Simulation summary

K₂MgSc₂S₅ (R3m) by r2SCAN+rVV10 (remark: the crystal is unstable) -> energy to release solid elemental sulfur 3.06 eV per S atom